Simulation summary

B3Ca4LiN6 in Im-3m, (100) facet, terminated by half a plane of Ca, with N beneath by DFT-r2SCAN => outer atoms move out from slab middle (Ca) -0.38 Å
IrNiO4 in Cmmm, (010) facet, O-terminated, with NiIrO2 beneath by DFT-r2SCAN => outer atoms move out from slab middle (O) 0.02 Å
LuPS4 (lutetium thiophosphate) in P21/c, (100) facet, S-terminated, with S and S beneath by r2SCAN+rVV10 => outer atoms move out from slab middle (S) 0.00 Å
ScPdZn in Cmcm, (001) surface, ending in half a plane of Zn over ScPd by DFT-r2SCAN => outer atoms move out from slab middle (Zn) -0.22 Å
In3MgSr in I-4m2, (112) facet, In-terminated, with SrMgIn beneath by DFT-r2SCAN => outer atoms move out from slab middle (In) -0.10 Å
CGaN5Sr4 in P21/c, (010) facet, terminated by half a plane of Sr, with Sr beneath by DFT-r2SCAN => outer atoms move out from slab middle (Sr) -0.16 Å
BaIn in Cmcm, (110) facet, Ba-terminated, with In, Ba and In beneath by DFT-r2SCAN => outer atoms move out from slab middle (Ba) 0.03 Å
arsenopyrite-type RuSSb, (001) facet, Sb-terminated, with S beneath by DFT-r2SCAN => outer atoms move out from slab middle (Sb) -0.11 Å